First-principles data

Calculations on NbRhPt3 (Cmcm) with r2SCAN yield a closest Rh–Pt contact distance of 2.69 Å, a closest Nb–Pt contact distance of 2.74 Å and a shortest Pt–Pt bond length of 2.76 Å.